First-principles data

Q: What does r2SCAN give for Al7 Ca6 (space group R$\bar{3}$m, #166)?
A: The real part of the dielectric function at 633 nm is -7.5 and the imaginary part of the dielectric function at 633 nm is 13.

Task: estimate the r2SCAN result for Al1 Au4 Ba1 Ga2 (space group R$\bar{3}$m, #166).
Answer: real part of the dielectric function at 633 nm -6.1 and imaginary part of the dielectric function at 633 nm 21

Q: What does r2SCAN give for B1 Pd1 Pt1 (space group Pmn2$_{1}$, #31)?
A: The real part of the dielectric function at 633 nm is 6.9 and the imaginary part of the dielectric function at 633 nm is 18.

Task: estimate the r2SCAN result for C2 Nb3 Sn2 Zr1 (space group P3m1, #156).
Answer: real part of the dielectric function at 633 nm 0.39 and imaginary part of the dielectric function at 633 nm 16

Task: estimate the r2SCAN result for Ca1 Mn1 P2 V1 (space group I$\bar{4}$m2, #119).
Answer: real part of the dielectric function at 633 nm 7.1 and imaginary part of the dielectric function at 633 nm 12

Q: What does r2SCAN give for Ni1 P2 Rh1 Sr1 (space group I$\bar{4}$m2, #119)?
A: The real part of the dielectric function at 633 nm is -2.1 and the imaginary part of the dielectric function at 633 nm is 6.5.

Task: estimate the r2SCAN result for Mg1 Ni1 Ru1 Sn1 (space group F$\bar{4}$3m, #216).
Answer: real part of the dielectric function at 633 nm -2.8 and imaginary part of the dielectric function at 633 nm 14

Q: What does r2SCAN+rVV10 give for Ba2La3Se6 (space group C2/m)?
A: The real part of the dielectric function at 633 nm is 4.3 and the imaginary part of the dielectric function at 633 nm is 0.79.